Calculated properties

formula	symmetry	case	functional	result
rhombohedral Zr2TaFe8Al	R3m, no. 160	-	DFT (r2SCAN)	shear modulus of elasticity 89 GPa; elastic modulus (E) 222 GPa
CsMnGe2Br8	P-1	-	r²SCAN+U+rVV10	electron effective mass in a direction tilted 9 degrees from the a axis 0.93 m_0; conduction-band effective mass 10° off the ac-plane normal 3.2 m_0
Co2Ni2Ir	C2/m	-	DFT (r2SCAN)	elastic modulus c44 146 GPa; elastic modulus c55 89.0 GPa; elastic modulus c66 131 GPa; elastic modulus c15 51.4 GPa; elastic modulus c25 4.1 GPa; elastic modulus c35 -52.9 GPa
InCuTiCl6	P312	-1.5% biaxial strain in the (0001) plane	DFT (r2SCAN)	mean atomic volume 26.2 Å^3/atom
orthorhombic Ti6NbIr5	Cmmm, no. 65	-	DFT (r2SCAN)	width of the hyperbolic region 0.00 eV; average interband ε₂ between 800 and 2500 nm 40
triclinic C12H11NO3	P-1, no. 2	-	r²SCAN+rVV10	electron band mass 5.40 m_0
Ge2ON2	Cmc21	Ge on N's site	r²SCAN with HSE06 band edges	charge-state transition level (-/0) referenced to the VBM 2.39 eV; charge-state transition level (-/0) under the CBM 2.04 eV
orthorhombic Ta3O7F(100) surface	Cmm2, no. 35	-	DFT (r2SCAN)	surface ionization energy 7.43 eV
monoclinic CrTeS4	P2/m, no. 10	-	r²SCAN+rVV10	root mean square displacement (RMSD) of S along the crystallographic a axis at 298 K 0.093 Å; √⟨u_b²⟩ of S at 298 K 0.086 Å; rms displacement of S along c at 298 K 0.101 Å
rhombohedral Ba4TiIr3O12	R-3m, no. 166	-	DFT (r2SCAN)	bulk modulus 140 GPa
cubic Sc6Ni16Al7	Fm-3m, no. 225	-	DFT (r2SCAN)	CIELAB lightness L* 79; a* 2; colour coordinate b* 4; chroma (C*ab) 5
SrTiN2	P4/nmm	-	GW (G0W0 from r²SCAN)	VBM quasiparticle weight Z 0.75; quasiparticle renormalization factor Z at the CBM 0.75
tetragonal ordered Cs0.5K1.5S	P-4m2, no. 115	-	r²SCAN+rVV10	heat of formation -1.24 eV per atom
trigonal IrAg2CuAl4	P3m1, no. 156	+1.5% biaxial strain in the (0001) plane	DFT-PBEsol	density of states N(E) averaged over approximately EF ± 0.2 eV 0.236 states/eV per atom; strain energy 5.230 meV atom⁻¹; mean in-plane normal stress in the tension-positive convention 3.866 GPa
monoclinic BiTeO4	C2, no. 5	-	DFT (r2SCAN)	electron effective mass in a direction tilted 13 degrees from the a axis 0.45 m_0; electron effective mass at 13° from the normal to the ab plane 1.4 m_0; conduction-band effective mass along b 1.9 m_0
ZnGa2O4	Imma	self-trapped hole	DFT (r2SCAN)	EST 0.33 eV; level position above the VBM 1.03 eV; lattice distortion energy 0.70 eV; hopping barrier 0.07 eV